DFT results

Pb₃SnTe₄ in Pmn2₁, #31, recoil-free γ-ray resonance absorption by tin-119 by r²SCAN+rVV10 -> Sn Mössbauer shift δ (w.r.t. CaSnO₃ or SnO₂) 3.39 mm/s, nuclear quadrupole splitting of Sn 0.35 mm/s, EFG tensor eigenvalue Vzz for Sn -4.18 ×10²¹ V/m², ηQ(Sn) 0.24
MgScAl₆ in P4/mmm, #123 by SOGGA11 -> density of states within about 0.2 eV of the Fermi energy 0.438 states/eV per atom
Li2AlNbO4 in P63/mmc by r²SCAN -> incompressibility 161 GPa
Na₃Tl₃MgCl₈ in R3̄m, #166 by r²SCAN+rVV10 -> volume per atom 27 Å3/atom